First-principles data

PdPtZn2 (Fm-3m)
functional: r²SCAN
density of states at the Fermi energy: 0.35 per eV per atom

Sr7Ge3N2 (Cmmm)
functional: r²SCAN
density of states at the Fermi energy: 0.21 per eV per atom

MgIn₁₂Sn₆ (R3̄)
functional: r²SCAN
density of states at the Fermi energy: 0.46 per eV per atom

Sr₂Pt₃Al₉ (Cmcm)
functional: r²SCAN
density of states at the Fermi energy: 0.16 per eV per atom

BaAu₅Ga₃ (Cmcm)
functional: r²SCAN
density of states at the Fermi energy: 0.34 per eV per atom

SrMgGa2Al (I-4m2)
functional: r²SCAN
density of states at the Fermi energy: 0.24 per eV per atom

NiPt₃ (Pmmm)
functional: r²SCAN
density of states at the Fermi energy: 1.04 per eV per atom

SrRhAgP (P4/nmm)
functional: r²SCAN
density of states at the Fermi energy: 0.35 per eV per atom

Ba₂Mn₃As₂O₂ (I4/mmm)
functional: r²SCAN
density of states at the Fermi energy: 0.21 per eV per atom

Tl₃CoBr₆ (Cmc2₁)
functional: r²SCAN+U+rVV10
density of states at the Fermi energy: 0.59 per eV per atom

Zr₂Ti₅NbCo₂ (P4/mbm)
functional: r²SCAN
density of states at the Fermi energy: 1.11 per eV per atom

Pd₁₅CuZn₄ (P4/mmm)
functional: r²SCAN
density of states at the Fermi energy: 1.02 per eV per atom

Hf₆Ru₅Ir (Immm)
functional: r²SCAN
density of states at the Fermi energy: 0.36 per eV per atom

SrCaRhSi (R3m)
functional: r²SCAN+rVV10
density of states at the Fermi energy: 0.83 per eV per atom

Zr₂Zn₃Al (Pmm2)
functional: r²SCAN
density of states at the Fermi energy: 0.46 per eV per atom

Nb2FeSi2 (Immm)
functional: r²SCAN
density of states at the Fermi energy: 0.49 per eV per atom